Simulation summary

Gd2Si2O7 [P2_1/c, no. 14] | r2SCAN+U, at the ground state's structure | estimated depth of Ce³⁺'s 5d level below the conduction band 0.83 eV